Computed values

Calculations on ScBi2AlO6 (R3) with SevenNet-l3i5 (machine-learned potential) yield a volume of the conventional unit cell (hexagonal axes) of 401.4 Å³ and a number of formula units Z of 3.
Calculations on InO(OH) (Pmn21) with r2SCAN meta-GGA yield a volume of the conventional unit cell (Z = 2) of 80.24 Å³ and a volume per atom of 10.03 Å³.
Calculations on B7P2As3Sb2 (R3m) with GFN1-xTB (tight binding) yield a volume of the conventional unit cell (hexagonal axes) of 575.3 Å³, a number of atoms in the cell of 42 and a volume per atom of 13.70 Å³.
Calculations on BiSbSe2Te (P21/m) with sX-LDA yield a volume of the conventional unit cell (10 atoms) of 286.7 Å³ and a volume per atom of 28.67 Å³.
Calculations on Bi3GaSe6 (R3m) with DFT-LDA yield a volume of the conventional unit cell (hexagonal axes, Z = 3) of 760.3 Å³.
With r2SCAN meta-GGA, we obtain for Hf3ON (R3c) a volume of the conventional unit cell (hexagonal axes) of 415.2 Å³ and a number of atoms in the cell of 30.
Calculations on MgHgZn3S5 (R3m) with r2SCAN meta-GGA yield a volume of the conventional unit cell (hexagonal axes, 30 atoms) of 640.9 Å³ and a volume per atom of 21.36 Å³.
Calculations on Cu3AsSeS3 (Cm) with r2SCAN meta-GGA yield a volume of the conventional unit cell of 302.4 Å³ and a number of formula units Z of 2.
Calculations on SnGe2TiO8 (Cmm2) with PET-MAD-S 1.6 (machine-learned potential) yield a volume of the conventional unit cell (Z = 2) of 246.4 Å³.
Calculations on Sr6In2O (Fm-3m) with r2SCAN+rVV10 yield a volume of the conventional unit cell of 1196 Å³ and a number of formula units Z of 4.
With r2SCAN meta-GGA, we obtain for Hf3In5 (Cmmm) a volume of the conventional unit cell of 347.1 Å³, a number of formula units Z of 2 and a volume per atom of 21.69 Å³.
With AM05, we obtain for Hf2GaC (P63/mmc) a volume of the conventional unit cell of 126.9 Å³ and a number of formula units Z of 2.
Calculations on TaNb2Se6 (C2/m) with PBE+D3(BJ) yield a volume of the conventional unit cell of 375.4 Å³, a number of atoms in the cell of 18 and a volume per atom of 20.85 Å³.
Calculations on LaScTa2S8 (Cm) with DFT (PBEsol) yield a volume of the conventional unit cell of 545.7 Å³ and a number of formula units Z of 2.
Calculations on Ta4Ir (I4/m) with SevenNet-0 (machine-learned potential) yield a volume of the conventional unit cell of 175.1 Å³ and a number of atoms in the cell of 10.
Calculations on AlLa (Pm-3m) with HSE06 hybrid DFT yield a volume of the conventional unit cell (Z = 1) of 55.00 Å³ and a volume per atom of 27.50 Å³.
With r2SCAN+U, we obtain for BaNi2(AsO4)2 (R-3) a volume of the conventional unit cell (hexagonal axes) of 504.7 Å³, a number of atoms in the cell of 39 and a volume per atom of 12.94 Å³.
Calculations on D022 TiAl3 (I4/mmm) with PET-OMat (a learned potential that was trained on PBE), at its own relaxed structure and not DFT's yield a volume of the conventional unit cell of 126.7 Å³, a number of formula units Z of 2 and a volume per atom of 15.84 Å³.
Calculations on Pb2CdSnTe4 (R3m) with r2SCAN meta-GGA yield a volume of the conventional unit cell (hexagonal axes) of 779.0 Å³ and a number of atoms in the cell of 24.
With MACE-MPA-0 (machine-learned potential), we obtain for Ba2PbUO6 (Fm-3m) a volume of the conventional unit cell of 749.9 Å³ and a number of formula units Z of 4.
Calculations on W7Ge3 (P4/nmm) with r2SCAN meta-GGA yield a volume of the conventional unit cell (Z = 2) of 309.8 Å³.
With r2SCAN meta-GGA, we obtain for WSi35C36 (P3m1) a volume of the conventional unit cell of 751.7 Å³, a number of atoms in the cell of 72 and a volume per atom of 10.44 Å³.
With DFT (PBE), we obtain for MgPb4SnS6 (P2/m) a volume of the conventional unit cell of 302.8 Å³ and a number of atoms in the cell of 12.
With EAM (force field), we obtain for Pt5Au (Cmmm) a volume of the conventional unit cell of 184.3 Å³ and a number of formula units Z of 2.
With r2SCAN+U+rVV10, we obtain for MnFe2O4 (R-3m) a volume of the conventional unit cell (hexagonal axes) of 251.8 Å³ and a number of atoms in the cell of 21.
With r2SCAN meta-GGA, we obtain for ZrTi2RuN4 (R3m) a volume of the conventional unit cell (hexagonal axes) of 245.8 Å³ and a number of atoms in the cell of 24.
Calculations on La2LuNiO6 (P21/c) with r2SCAN meta-GGA yield a volume of the conventional unit cell of 259.4 Å³ and a number of atoms in the cell of 20.
Calculations on Sr3Cu2 (R-3) with r2SCAN meta-GGA yield a volume of the conventional unit cell (hexagonal axes) of 1501 Å³, a number of formula units Z of 9 and a volume per atom of 33.36 Å³.
Calculations on KTaO3 (C2/c) with r2SCAN meta-GGA yield a volume of the conventional unit cell of 642.9 Å³, a number of atoms in the cell of 40 and a volume per atom of 16.07 Å³.
Calculations on Zr2GeSiO8 (Cmm2) with rigid-ion Morse (force field) yield a volume of the conventional unit cell (24 atoms) of 258.8 Å³.
With r2SCAN+rVV10, we obtain for PtSnTe (Pca21) a volume of the conventional unit cell of 277.4 Å³ and a number of atoms in the cell of 12.
Calculations on GdC (Fm-3m) with DFT (PBEsol) yield a volume of the conventional unit cell (8 atoms) of 130.9 Å³.